YRuPt in #74
functional: PET-OMat-S (machine-learned potential)
compression modulus: 155 GPa